We ran MACE-MPA-0 (machine-learned potential) on MoCr7 (I4/mmm) (+2% biaxial strain in the (001) plane, other dimensions held) and found that its lowest optical phonon at the zone centre (negative if imaginary) is 148.1 cm⁻¹.
We ran r²SCAN on RbBa2TaO5 (Immm) (-0.8% biaxial strain in the (010) plane) and found that its lowest optical phonon at the zone centre (negative if imaginary) is 59.10 cm⁻¹, its mean electronic relative permittivity is 3.870 and its long-wavelength refractive index (mean over directions) is 1.967.
We ran PET-OMat-S (machine-learned potential) on AlTlPAs (#9) and found that its lowest optical phonon at the zone centre (negative if imaginary) is 45.43 cm⁻¹.
We ran HSE06 on 4H-Ge (P63/mmc) (-2.4% uniaxial strain along [11-20], other dimensions held) and found that its lowest optical phonon at the zone centre (negative if imaginary) is 51.65 cm⁻¹.
When Rb2KTlCl4 (P2/m) is calculated with r²SCAN, the lowest optical phonon at the zone centre (negative if imaginary) is 35.75 cm⁻¹.
When AlGaZn$_{2}$Sc (#44) is calculated with PET-OMat-S (machine-learned potential), the lowest optical phonon at the zone centre (negative if imaginary) is 90.32 cm⁻¹.
When MgNa$_{2}$GeSe$_{4}$ (#82) (at 1 GPa) is calculated with r²SCAN, the lowest optical phonon at the zone centre (negative if imaginary) is 55.41 cm⁻¹.
We ran rVV10 on CrSeTe (#156) and found that its lowest optical phonon at the zone centre (negative if imaginary) is 105.1 cm⁻¹.